Computed values

| compound | symmetry | functional | result |
|---|---|---|---|
| CrB-type RuTh | - | PBEsol+SOC | total e–ph coupling constant 0.37; relative contribution of the three lowest phonon branches to λ 37 %; superconducting critical temperature T_c 0.11 K; anisotropic T_c 0.15 K; critical temperature T_c estimated with McMillan's equation 0.13 K; Allen–Dynes T_c 0.13 K |
| Mg2Rh4AlGe | P4/mmm | r²SCAN | total e–ph coupling constant 0.06; relative contribution of the three lowest phonon branches to λ 26 %; superconducting critical temperature T_c 0.00 K; anisotropic T_c 0.00 K; phonon-enhanced Sommerfeld coefficient 3.7 mJ/(K² mol of formula units); density of states at the Fermi level for both spins 0.19 per eV per atom |
| Ti2Nb2C3 | C2/m | r²SCAN | total e–ph coupling constant 0.32; relative contribution of the three lowest phonon branches to λ 33 %; superconducting critical temperature T_c 0.00 K; anisotropic T_c 0.12 K; phonon-enhanced Sommerfeld coefficient 6.9 mJ/(K² mol of formula units); density of states at the Fermi level for both spins 0.32 per eV per atom |
| CaNi2P2 | I4/mmm, no. 139 | r²SCAN | total e–ph coupling constant 0.28; relative contribution of the three lowest phonon branches to λ 40 %; superconducting critical temperature T_c 0.00 K; anisotropic T_c 0.00 K; phonon-enhanced Sommerfeld coefficient 6.1 mJ/(K² mol of formula units); density of states at the Fermi level for both spins 0.40 per eV per atom |
| indium monobismuthide | P4/nmm, no. 129 | r²SCAN | total e–ph coupling constant 0.52; relative contribution of the three lowest phonon branches to λ 48 %; superconducting critical temperature T_c 0.42 K; anisotropic T_c 0.47 K; critical temperature T_c estimated with McMillan's equation 0.52 K; Allen–Dynes T_c 0.53 K |
| FeB-type HfSi | Pnma | r²SCAN | total e–ph coupling constant 0.14; relative contribution of the three lowest phonon branches to λ 16 %; superconducting critical temperature T_c 0.00 K; anisotropic T_c 0.00 K; phonon-enhanced Sommerfeld coefficient 0.98 mJ/(K² mol of formula units); density of states at the Fermi level for both spins 0.18 per eV per atom |
| B2FeMn2 | P4/mbm, no. 127 | GGA-PBEsol | minority-spin electron-phonon coupling constant λ 0.45; transport EPC parameter in the minority spin channel 0.46 |
| TaW | Imma, no. 74 | r²SCAN | total e–ph coupling constant 0.34; relative contribution of the three lowest phonon branches to λ 34 %; superconducting critical temperature T_c 0.00 K; anisotropic T_c 0.00 K; phonon-enhanced Sommerfeld coefficient 4.1 mJ/(K² mol of formula units); density of states at the Fermi level for both spins 0.65 per eV per atom |
| Nb8In | I4/mmm | r²SCAN | total e–ph coupling constant 1.00; relative contribution of the three lowest phonon branches to λ 26 %; superconducting critical temperature T_c 9.1 K; anisotropic T_c 9.7 K; critical temperature T_c estimated with McMillan's equation 9.3 K; Allen–Dynes T_c 9.8 K |
| AlGeSc | Cmcm, no. 63 | r²SCAN | total e–ph coupling constant 0.33; relative contribution of the three lowest phonon branches to λ 27 %; superconducting critical temperature T_c 0.00 K; anisotropic T_c 0.11 K; phonon-enhanced Sommerfeld coefficient 3.0 mJ/(K² mol of formula units); density of states at the Fermi level for both spins 0.32 per eV per atom |
| BaSnZn | P63/mmc, no. 194 | PBEsol+SOC | total e–ph coupling constant 0.17; relative contribution of the three lowest phonon branches to λ 32 %; superconducting critical temperature T_c 0.00 K; anisotropic T_c 0.00 K; phonon-enhanced Sommerfeld coefficient 1.7 mJ/(K² mol of formula units); density of states at the Fermi level for both spins 0.21 per eV per atom |